Cr₃RbO₈ (P3̄) by r2SCAN+U → volume of the conventional unit cell (12 atoms) 181.3 Å³